{"formula": "N8Y5Zr3", "sg": "R-3m, No. 166", "xc": "PBEsol", "unit-cell volume (hexagonal axes) [Å³]": 632.0, "number of formula units Z": 3, "volume per atom [Å³]": 13.17}
{"formula": "In5AlAs4Sb2", "sg": "P3m1", "xc": "PBEsol", "volume of the conventional unit cell (Z = 1) [Å³]": 351.8}
{"formula": "CaLaNi10", "sg": "Immm, No. 71", "xc": "r2SCAN", "cell volume V (Z = 2) [Å³]": 328.3}
{"formula": "LiBiO2", "sg": "R-3m", "xc": "r2SCAN+rVV10", "volume of the conventional unit cell (hexagonal axes) [Å³]": 315.4, "number of atoms in the cell": 24}